First-principles data

At the HISS+SOC level, Na2HfSeO6 (R-3) shows a bulk modulus of 174 GPa. At the DFT (r2SCAN) level, La10Ge3Bi3 (P-62m) shows a principal component of the electric field gradient at the germanium site of 5.26 ×10²¹ V/m², an EFG asymmetry (Ge) of 0.75, an absolute value of the nuclear quadrupole coupling constant of germanium of 24.9 MHz, a highest ν_NQR(Ge) of 3.96 MHz, a principal component of the electric field gradient at the bismuth site of 18.5 ×10²¹ V/m² and an EFG asymmetry (Bi) of 0.04. According to r2SCAN+rVV10, a RuAl(110) contact to 1L BiOCl has an energy per unit area to separate the interface into unrelaxed slabs of 0.503 J/m^2, a height of the monolayer above the substrate surface of 2.723 Å, a work function Φ of the contact of 4.836 eV and a vacuum-level shift ΔE_vac upon sheet adsorption of -0.449 eV. At the r2SCAN+rVV10 level, Cu3NbTe3Se (R3m) shows a CBM effective mass of 1.00 m_e. At the r2SCAN+rVV10 level, Cu2AsF (P-1) shows a magnetic moment of 0.00 μ_B/atom. According to DFT (r2SCAN), quaternary Heusler TaFeCoAl has a maximum integrated spin magnetization within an atomic sphere of 1.37 μB. At the r2SCAN with HSE06 band edges level, Al on Si's site in orthorhombic MgSiN2 (Pna21) (in the growth that favours it most) (remark: further charges may be stable) shows a formation energy in the 0 charge state with the Fermi level at the valence band maximum of 1.89 eV and a formation energy in the -1 charge state with the Fermi level at the valence band maximum of 2.89 eV. At the DFT (r2SCAN) level, a disordered solid solution of CuGa0.5Sc0.5O2 (R-3m) shows an atomic volume of 11.8 Å3/atom. At the r2SCAN+rVV10 level, Na2B2O4(OH)4·6H2O (P-1) shows a modulus of rigidity of 12.6 GPa, a Young's modulus E of 33.6 GPa, a negative ratio of transverse to axial strain of 0.33, a crystal density of 1.84 g/cm3, a K of 31.7 GPa and a universal anisotropy index A^U of 0.73. Experiment gives it a density of 1.7 g/cm³. According to r2SCAN+rVV10, La2SnBi4 (I4/mmm) has an interband ε_2 at 0.5 eV of 94, an interband ε_2 at 0.75 eV of 44, an interband ε_2 at 1 eV of 28, an interband ε_2 at 1.25 eV of 22, an interband ε_2 at 1.5 eV of 16 and an interband ε_2 at 2 eV of 15. At the HSE06+SOC level, electrons in Si2Se3S (Cm) shows an absolute Seebeck coefficient S(T = 900 K) at doping level N = 1e+18 cm⁻³ of -631 uV/K, an absolute Seebeck coefficient S(T = 900 K) at doping level N = 1e+19 cm⁻³ of -433 uV/K, an absolute Seebeck coefficient S(T = 900 K) at doping level N = 1e+20 cm⁻³ of -242 uV/K and an absolute Seebeck coefficient S(T = 900 K) at doping level N = 1e+21 cm⁻³ of -95 uV/K. At the r2SCAN+U level, Li2MgPuO4 (I-4m2) shows a magnetic moment of 0.00 μ_B/atom. According to PET-OMat-S (machine-learned potential), L10 AuCu (P4/mmm) (-0.8% uniaxial strain along [001]) has a lowest optical phonon frequency at Γ (imaginary shown as negative) of 149.5 cm⁻¹. According to r2SCAN and HSE06, AgAuF5 (P-1) has a static dielectric constant ε_0 of 5.5. According to r2SCAN+rVV10, LaY2As2 (P4/mbm) has a worst-axis ρ_0λ of 116 ×10⁻¹⁶ Ω m². At the vdW-DF level, CrMo2Co6Zn3 (Cmmm) (using the CrMo2Ir6Zn3 cell parameters) shows a mean density of states in a window of roughly ±0.4 eV centred on E_F of 1.171 states/eV per atom. According to DFT (r2SCAN), NbFePd14 (P4/mmm) has a principal component of the electric field gradient at the niobium site of -1.82 ×10²¹ V/m², an EFG asymmetry (Nb) of 0.00, an absolute value of the nuclear quadrupole coupling constant of niobium of 14.1 MHz, a highest ν_NQR(Nb) of 2.35 MHz, a principal component of the electric field gradient at the iron site of -2.47 ×10²¹ V/m² and an EFG asymmetry (Fe) of 0.00. According to DFT (PBEsol), magnesium orthotitanate (Imma) ((010) plane strained biaxially by -1.6%) (remark: doubtful) has a hole eff. mass (directional harmonic avg.) of 2.047 m_e. According to HSE06+SOC, GaAs/In0.1875Al0.3125Ga0.5As0.875P0.125 on GaAs(001) has a conduction-band edge of In0.1875Al0.3125Ga0.5As0.875P0.125 above that of GaAs of 0.194 eV, a valence-band edge of GaAs above that of In0.1875Al0.3125Ga0.5As0.875P0.125 of 0.158 eV, a theoretical E_g(GaAs) of 1.304 eV and a theoretical E_g(In0.1875Al0.3125Ga0.5As0.875P0.125) of 1.656 eV. According to DFT (r2SCAN), InTaO4 (Pnc2) has an upper bound on the polarization switching barrier of 78.7 meV/atom, a polar well depth ΔE per atom (upper bound) of 78.7 meV/atom, an ideal polarisation reversal field (upper limit) of 219 MV/cm and a total-energy difference E(nonpolar reference) − E(polar) of 78.7 meV/atom. According to DFT (PBEsol), Ru3Co2Al5 (R-3m) (at 6 GPa) has a mean density of states in a window of roughly ±0.2 eV centred on E_F of 0.645 states/eV per atom. According to DFT (r2SCAN), La2RuRh3Si4 (P-4m2) has a formation energy of -1.09 eV/atom. According to DFT (r2SCAN), LaScAu4In2 (R-3m) has a modulus of rigidity of 23.1 GPa, a Young's modulus E of 63.8 GPa, a negative ratio of transverse to axial strain of 0.38, a crystal density of 11.6 g/cm3, a K of 87.8 GPa and a universal anisotropy index A^U of 1.4. According to DFT (r2SCAN), InAl11O17 (P63/mmc) (at 300 K) has a median speed of heat-carrying phonons along the highest-κ direction of 3.6 km s⁻¹ and a median lifetime of phonons carrying heat along the best-conducting direction of 4.0 ps. At the DFT (r2SCAN) level, Ag2HgPbSe4 (Pmn21) shows a theoretical electronic band gap of 0.00 eV. According to r2SCAN+rVV10, Sn8Po(CN)(SCN)7F8 (Cm) has a modulus of rigidity of 6 GPa and a Young's modulus E of 17 GPa. According to DFT (r2SCAN), ScHf5N5 (C2/m) has a Fermi-surface variation of the superconducting energy gap Δ calculated with r2SCAN of 44 %, a clean-limit coherence length (r2SCAN) of 213 nm, a r2SCAN London penetration depth λ_L in the clean limit of 59 nm, a twice the first moment of the Eliashberg function α²F(ω) in r2SCAN of 670 meV² and an ω_ln of 22.2 meV. At the DFT (r2SCAN) level, CaCu2Al9 (I41/amd) shows a principal component of the electric field gradient at the calcium site of -0.25 ×10²¹ V/m², an EFG asymmetry (Ca) of 0.00, an absolute value of the nuclear quadrupole coupling constant of calcium of 0.242 MHz, a highest ν_NQR(Ca) of 0.052 MHz, a principal component of the electric field gradient at the copper site of -0.46 ×10²¹ V/m² and an EFG asymmetry (Cu) of 0.94. At the HSE06+SOC level, electrons in Ba4Nb2TeO12 (R3m) shows an absolute Seebeck coefficient S(T = 900 K) at doping level N = 1e+18 cm⁻³ of -787 uV/K, an absolute Seebeck coefficient S(T = 900 K) at doping level N = 1e+19 cm⁻³ of -588 uV/K, an absolute Seebeck coefficient S(T = 900 K) at doping level N = 1e+20 cm⁻³ of -391 uV/K and an absolute Seebeck coefficient S(T = 900 K) at doping level N = 1e+21 cm⁻³ of -199 uV/K. According to r2SCAN+U, Na2Mn(SO4)2·4H2O (P21/c) has a vib. free energy (50 K) of 156 meV/atom, a vib. free energy (100 K) of 155 meV/atom, a vib. free energy (200 K) of 147 meV/atom, a vib. free energy (298 K) of 133 meV/atom, a vib. free energy (600 K) of 65 meV/atom and a vib. free energy (1000 K) of -70 meV/atom. According to MS1, KInP (C2/m) has a theoretical widest DOS gap near the Fermi level E_F of 0.923 eV and a theoretical gap between the highest occupied and lowest unoccupied levels of 0.923 eV. According to r2SCAN+rVV10, a-Zn-In-Sn-O (cation ratio Zn:In:Sn = 64:18:18) (remark: a learned potential made the glass; this method failed its lab check; its conductivities tend to be low) has an Allen-Feldman thermal conductivity at 300 K of 0.794 W m-1 K-1 and a 300 K thermal diffusivity of 0.298 mm²/s.